Formula; Space group; Theory; Result
InCd2NaS4; #25; DFT-r2SCAN; volume 26.2 Å³/atom
CuMgP; #186; DFT-r2SCAN; "shear modulus 45.2 GPa; Young's modulus 117 GPa; Poisson ratio 0.30; density 4.43 g/cm³; hydrostatic bulk modulus 93.3 GPa; universal anisotropy index 0.22"